Computed values

formula & symmetry & method & RI & Miller δ [pm/V] \\
\hline
Ag3VTe4 & P-43m & r2SCAN & 2.868 & 0.003 \\